At the r2SCAN+rVV10 level, K4NaTe3 (I4/m, no. 87) shows a cell volume of 1109 Å³ and a number of formula units Z of 4.
According to r²SCAN, SrMg12 (I4/mmm, no. 139) has a cell volume of 647.4 Å³ and a number of formula units Z of 2.
According to r²SCAN, BaTl2O (P4/nmm, no. 129) has a cell volume of 414.1 Å³, a number of atoms in the cell of 16 and a volume per atom of 25.88 Å³.
According to PET-OMat-S (machine-learned potential), NbAg3Au (Cm) has a cell volume of 177.6 Å³, a number of formula units Z of 2 and a volume per atom of 17.76 Å³.
At the PET-OMat-S+D3(BJ) (machine-learned potential) level, Ga2ClBr5 (Pm, no. 6) shows a cell volume (8 atoms) of 262.3 Å³ and a volume per atom of 32.79 Å³.
According to HSE06+D3, Tl4Nb2S11 (P-1, no. 2) has a cell volume (34 atoms) of 829.3 Å³.
At the GGA-PBE level, HgZnSeS (P3m1) shows a cell volume (4 atoms) of 100.3 Å³ and a volume per atom of 25.08 Å³.
At the CHGNet 0.3.0 (machine-learned potential) level, In2Se (Fmm2) (remark: doubtful: it relaxed to a cell whose proportions differ from the given one's by over 8%) shows a cell volume of 341.4 Å³, a number of atoms in the cell of 12 and a volume per atom of 28.45 Å³.